First-principles data

r2SCAN+rVV10 predicts that trigonal Br<sub>6</sub>LiRuTl in P312, No. 149 has an electric field gradient V<sub>zz</sub> at Ru of -18.7 ×10²¹ V/m², an electric field gradient asymmetry η at the ruthenium nucleus of 0.00, an absolute value of the nuclear quadrupole coupling constant of ruthenium of 207 MHz, a max. NQR freq. (Ru) of 62.2 MHz, an electric field gradient V<sub>zz</sub> at Br of 36.7 ×10²¹ V/m² and an electric field gradient asymmetry η at the bromine nucleus of 0.34. r2SCAN+rVV10 gives monoclinic Na<sub>4</sub>PbSe<sub>6</sub>Si<sub>2</sub> in C2, No. 5 an electric field gradient V<sub>zz</sub> at Pb of -1.33 ×10²¹ V/m², an electric field gradient asymmetry η at the lead nucleus of 0.75, an electric field gradient V<sub>zz</sub> at Si of -3.20 ×10²¹ V/m² and an electric field gradient asymmetry η at the silicon nucleus of 0.10. r2SCAN gives CaY4In5 in P4/mmm an electric field gradient V<sub>zz</sub> at Ca of -0.42 ×10²¹ V/m², an electric field gradient asymmetry η at the calcium nucleus of 0.00, an absolute value of the nuclear quadrupole coupling constant of calcium of 0.412 MHz and a max. NQR freq. (Ca) of 0.088 MHz. r2SCAN predicts that TiAgIn2 in P4/mmm has an electric field gradient V<sub>zz</sub> at Ti of 4.18 ×10²¹ V/m², an electric field gradient asymmetry η at the titanium nucleus of 0.12, an absolute value of the nuclear quadrupole coupling constant of titanium of 25.0 MHz, a max. NQR freq. (Ti) of 5.35 MHz, an electric field gradient V<sub>zz</sub> at Ag of 1.40 ×10²¹ V/m² and an electric field gradient asymmetry η at the silver nucleus of 0.07. r2SCAN+rVV10 gives rhombohedral Ba<sub>4</sub>BrPt<sub>2</sub> in R-3m, No. 166 an electric field gradient V<sub>zz</sub> at Br of 0.23 ×10²¹ V/m², an electric field gradient asymmetry η at the bromine nucleus of 0.00, an absolute value of the nuclear quadrupole coupling constant of bromine of 1.69 MHz and a max. NQR freq. (Br) of 0.845 MHz. r2SCAN gives YTa2B6 in P6/mmm an electric field gradient V<sub>zz</sub> at Y of 1.69 ×10²¹ V/m², an electric field gradient asymmetry η at the yttrium nucleus of 0.00, an electric field gradient V<sub>zz</sub> at Ta of 13.0 ×10²¹ V/m², an electric field gradient asymmetry η at the tantalum nucleus of 0.00, an absolute value of the nuclear quadrupole coupling constant of tantalum of 996 MHz and a max. NQR freq. (Ta) of 213 MHz. r2SCAN gives Pr6Fe13Tl in I4/mcm an electric field gradient V<sub>zz</sub> at Tl of -8.80 ×10²¹ V/m² and an electric field gradient asymmetry η at the thallium nucleus of 0.00. r2SCAN predicts that tetragonal BaPtSi<sub>2</sub>Sn in I4mm, No. 107 has an electric field gradient V<sub>zz</sub> at Ba of 0.93 ×10²¹ V/m², an electric field gradient asymmetry η at the barium nucleus of 0.00, an absolute value of the nuclear quadrupole coupling constant of barium of 5.30 MHz, a max. NQR freq. (Ba) of 2.65 MHz, an electric field gradient V<sub>zz</sub> at Sn of -7.11 ×10²¹ V/m² and an electric field gradient asymmetry η at the tin nucleus of 0.00. r2SCAN+rVV10 predicts that orthorhombic AlFr<sub>2</sub>NaSb<sub>2</sub> in Ibam, No. 72 has an electric field gradient V<sub>zz</sub> at Fr of -8.63 ×10²¹ V/m², an electric field gradient asymmetry η at the francium nucleus of 0.06, an electric field gradient V<sub>zz</sub> at Na of 0.98 ×10²¹ V/m², an electric field gradient asymmetry η at the sodium nucleus of 0.16, an absolute value of the nuclear quadrupole coupling constant of sodium of 2.46 MHz and a max. NQR freq. (Na) of 1.23 MHz. r2SCAN predicts that Tl2Mg(SO4)2·6H2O in P21/c has an electric field gradient V<sub>zz</sub> at Tl of -4.22 ×10²¹ V/m², an electric field gradient asymmetry η at the thallium nucleus of 0.39, an electric field gradient V<sub>zz</sub> at Mg of -0.85 ×10²¹ V/m², an electric field gradient asymmetry η at the magnesium nucleus of 0.67, an absolute value of the nuclear quadrupole coupling constant of magnesium of 4.08 MHz and a max. NQR freq. (Mg) of 1.14 MHz. r2SCAN+rVV10 gives monoclinic H<sub>2</sub>K<sub>4</sub>Se<sub>4</sub> in C2/m, No. 12 an electric field gradient V<sub>zz</sub> at H of 1.75 ×10²¹ V/m², an electric field gradient asymmetry η at the hydrogen nucleus of 0.06, an absolute value of the nuclear quadrupole coupling constant of hydrogen of 0.121 MHz and a max. NQR freq. (H) of 0.093 MHz. r2SCAN gives rhombohedral H<sub>12</sub>K<sub>2</sub>Pd<sub>3</sub>Pu in R-3m, No. 166 an electric field gradient V<sub>zz</sub> at K of 1.19 ×10²¹ V/m², an electric field gradient asymmetry η at the potassium nucleus of 0.03, an absolute value of the nuclear quadrupole coupling constant of potassium of 1.74 MHz, a max. NQR freq. (K) of 0.871 MHz, an electric field gradient V<sub>zz</sub> at Pd of -7.14 ×10²¹ V/m² and an electric field gradient asymmetry η at the palladium nucleus of 0.07.